DFT results

[r²SCAN] Ca₃InO [Pm3̄m, cubic]: log moment slope with log volume = 0.14, hydrostatic bulk modulus = 54.1 GPa
[r²SCAN] CuFeO [P4/nmm, tetragonal]: log moment slope with log volume = 0.11, hydrostatic bulk modulus = 174 GPa
[r²SCAN] VMnRu2 [P4/mmm]: log moment slope with log volume = 0.61, hydrostatic bulk modulus = 219 GPa
[r²SCAN] YSc4Hf [Amm2]: log moment slope with log volume = 1.17, hydrostatic bulk modulus = 58.1 GPa
[r²SCAN] MnNi₄Ge [C2/m, monoclinic]: log moment slope with log volume = 0.93, hydrostatic bulk modulus = 186 GPa
[r²SCAN] Ca₂Ni₃RhSn₄ [P4̄m2, tetragonal]: log moment slope with log volume = 6.52, hydrostatic bulk modulus = 89.0 GPa
[r²SCAN] FeCo₄Zn [Cmmm, orthorhombic]: log moment slope with log volume = 0.46, hydrostatic bulk modulus = 180 GPa
[r²SCAN] HfZrTiIn [P4/nmm, tetragonal]: log moment slope with log volume = 9.83, hydrostatic bulk modulus = 95.6 GPa